First-principles data

## monoclinic TlTaO2F2 in P21/c
r²SCAN results
volume of the conventional unit cell (Z = 8): 812.6 Å³

## hexagonal ReTe2 in P63/mmc
rev-vdW-DF2 results
volume of the conventional unit cell: 157.1 Å³
number of atoms in the cell: 6

## hexagonal ordered Ta0.5Nb0.5B2 in P6/mmm
r²SCAN results
volume of the conventional unit cell: 55.02 Å³
number of atoms in the cell: 6

## trigonal Zn3CTe in P3m1
GGA-PBE results
volume of the conventional unit cell: 86.23 Å³
number of atoms in the cell: 5

## hexagonal Ti7O3 in P63
GGA-PBEsol results
volume of the conventional unit cell (Z = 2): 248.0 Å³

## trigonal MoRu2Ir2Al4 in P3m1
GGA-PBEsol results
volume of the conventional unit cell (9 atoms): 150.1 Å³

## trigonal YbMn2Sb2 in P-3m1
MACE-MPA-0 (machine-learned potential) results
volume of the conventional unit cell: 126.3 Å³
number of atoms in the cell: 5

## trigonal InGa3Se4 in P3m1
PBE+D3(BJ) results
volume of the conventional unit cell: 205.5 Å³
number of formula units Z: 1